{"formula": "gold gallium telluride AuGaTe₂", "sg": "#164", "xc": "optB88-vdW", "unit cell volume [Å³]": 106.4, "number of atoms in the cell": 4}
{"formula": "Ba₃C₃IrN₃", "sg": "#174", "xc": "DFT-r2SCAN", "unit cell volume (10 atoms) [Å³]": 219.0}
{"formula": "Cu2PF", "sg": "P-4m2", "xc": "SevenNet-0 (machine-learned potential)", "volume of the conventional unit cell (Z = 1) [Å³]": 53.36}
{"formula": "beta-Y2Si2O7", "sg": "C2/m", "xc": "r²SCAN+D3(BJ)", "unit-cell volume (22 atoms) [Å³]": 284.6}